Task: estimate the r2SCAN result for monoclinic Pd$_{4}$Al$_{3}$Ga$_{3}$ (P2/m) (1 + 1 superlattice).
Answer: avg. distance from Al to its 6 NNs 2.630 angstrom and avg. distance from Ga to its 6 NNs 2.632 angstrom